## Ra₂Mn₃CuAs₃Te (P4/nmm)
r2SCAN results
unit cell volume (20 atoms): 500.2 Å³

## Sr₂CuZn (R3m)
rVV10 results
unit cell volume (hexagonal axes): 390.1 Å³
number of atoms in the cell: 12